| Crystal | Space group | Method | Result |
|---|---|---|---|
| ZrV2B6 | P6/mmm | PET-OMAD-S (machine-learned potential) | unit cell volume (9 atoms) 76.85 Å³; volume per atom 8.539 Å³ |
| Li3Ce2C4O12F | P63/mmc | DFT-PBEsol | unit cell volume (44 atoms) 477.6 Å³ |
| CoRu5Sn6 | C2/m | r²SCAN+rVV10 | unit cell volume 461.1 Å³; number of formula units Z 2 |
| Pt6CuGa | Fm-3m | DFT-r2SCAN | unit cell volume (Z = 4) 470.4 Å³ |